Calculations on CrPt4CoP (space group #123) with PET-OMat-S (machine-learned potential) yield a cell volume of 102.6 Å³, a number of atoms in the cell of 7 and a volume per atom of 14.65 Å³.
With r2SCAN+rVV10, we obtain for Y3IrO (space group #63) a volume of the unit cell (Z = 4) of 401.8 Å³ and a volume per atom of 20.09 Å³.
Calculations on Pb2SnCd2Te5 (space group #160) with r2SCAN yield a unit cell volume (hexagonal axes) of 945.9 Å³, a number of formula units Z of 3 and a volume per atom of 31.53 Å³.
With r2SCAN, we obtain for PbZr3O7 (space group #11) a unit cell volume of 326.9 Å³, a number of formula units Z of 2 and a volume per atom of 14.86 Å³.
With PBEsol, we obtain for InGaAsSb (space group P2221) a conventional cell volume (8 atoms) of 226.9 Å³.
Calculations on InAl3As3Bi (space group Amm2) with HSE06 yield a cell volume V (16 atoms) of 420.3 Å³ and a volume per atom of 26.27 Å³.
Calculations on plattnerite (lead(IV) oxide) with MS2 yield a volume of the conventional unit cell (6 atoms) of 85.20 Å³ and a volume per atom of 14.20 Å³.
Calculations on rock-salt InN (space group Fm-3m) with LAK yield a unit-cell volume (Z = 4) of 104.2 Å³.
With PET-OMat-S (machine-learned potential), we obtain for DyPtGa (space group #62) a unit cell volume of 235.9 Å³, a number of formula units Z of 4 and a volume per atom of 19.66 Å³.
Calculations on Lu2ScAlO6 (space group I4/m) with PBEsol yield a unit cell volume of 217.3 Å³ and a number of formula units Z of 2.
Calculations on Cs2RbPaSe4 (space group #10) with r2SCAN+rVV10 yield a unit cell volume (Z = 1) of 295.3 Å³.
With r2SCAN, we obtain for In4NP2As (space group #156) a volume of the conventional unit cell (Z = 1) of 189.6 Å³.
With MACE-MPA-0 (machine-learned potential), we obtain for Na8TiSn3O12 (space group C2) a conventional cell volume (48 atoms) of 592.2 Å³.
With r2SCAN, we obtain for Mg4CrSTe4 (space group #82) a unit cell volume of 610.1 Å³ and a number of formula units Z of 2.
Calculations on LiMgPO4 (lithium magnesium phosphate) (space group #62) with r2SCAN yield a unit-cell volume (Z = 4) of 278.9 Å³.
With r2SCAN, we obtain for CaLaAuGa (space group #216) a volume of the unit cell (Z = 4) of 408.8 Å³.